Calculated properties

crystal  space group  method  remark  result
CoPt4Cu7  P2/m  r2SCAN meta-GGA  -  volume of the conventional unit cell 155.0 Å³; number of formula units Z 1
CaPd2Zn2  I4/mmm  r2SCAN meta-GGA  -  volume of the conventional unit cell (10 atoms) 183.1 Å³
Pb2Hg2SSe3  Cm  r2SCAN meta-GGA  doubtful: it relaxed to a cell whose proportions differ from the given one's by over 8%  volume of the conventional unit cell (16 atoms) 439.8 Å³
Ta₃CN₂  Amm2, #38  DFT (PBE)  -  volume of the conventional unit cell (12 atoms) 141.5 Å³
YThCo₁₀  Cmmm, #65  r2SCAN meta-GGA  -  volume of the conventional unit cell 338.2 Å³; number of formula units Z 2; volume per atom 14.09 Å³
PdSn2  Pnnm  AM05  -  volume of the conventional unit cell 132.1 Å³; number of atoms in the cell 6
MgNbC2O5  C2/m  r2SCAN+rVV10  -  volume of the conventional unit cell 455.4 Å³; number of formula units Z 4
C₅H₆N₂O₄  P-1, #2  r2SCAN+D3(BJ)-ATM  -  volume of the conventional unit cell (34 atoms) 315.7 Å³
HfRuTi2N4  P4mm  DFT (PBEsol)  -  volume of the conventional unit cell (8 atoms) 79.97 Å³; volume per atom 9.996 Å³
NbAu₃  P4/mmm, #123  r2SCAN meta-GGA  -  volume of the conventional unit cell (Z = 1) 69.92 Å³
Sc₃NiIr  Pmmn, #59  r2SCAN meta-GGA  -  volume of the conventional unit cell (Z = 2) 184.1 Å³
IrAu₃Zn₅  I4mm, #107  r2SCAN meta-GGA  -  volume of the conventional unit cell 269.3 Å³; number of formula units Z 2; volume per atom 14.96 Å³
CsAcSSe  R3m, #160  DFT (PBEsol)  -  volume of the conventional unit cell (hexagonal axes) 426.9 Å³; number of formula units Z 3
SnWO5  I4mm  DFT (PBE)  -  volume of the conventional unit cell (Z = 2) 266.3 Å³; volume per atom 19.02 Å³
MgGeSb2O8  C2/m  vdW-DF-cx  -  volume of the conventional unit cell 301.1 Å³; number of atoms in the cell 24; volume per atom 12.54 Å³
RbBrF₂  C2/m, #12  r2SCAN+rVV10  -  volume of the conventional unit cell 172.5 Å³; number of formula units Z 2